Computed values

DFT (r2SCAN) predicts that chromium dihydride (#225) (remark: not the ground state; doubtful) has a net moment m per formula unit of 3.18 μ_B.
DFT (r2SCAN) gives CaIn7Sn (Cmmm) a net moment m per formula unit of 0.00 μ_B.